With DFT (r2SCAN), we obtain for a (100) slab of Mn4C [Pm-3m] (remark: on the Mn side of (100), next to Mn) a barrier to splitting gaseous CH4 in r2SCAN of 0.909 eV, an energy of CH4's fragments side by side in r2SCAN of -0.36 eV and a transition-state energy for splitting CH4 in r2SCAN of 0.91 eV.

Calculations on a (110) slab of bcc tantalum metal with DFT (r2SCAN) (remark: on (110)) yield a barrier to splitting gaseous CH4 in r2SCAN of 0.639 eV, an energy of CH4's fragments side by side in r2SCAN of -1.43 eV and a transition-state energy for splitting CH4 in r2SCAN of 0.64 eV.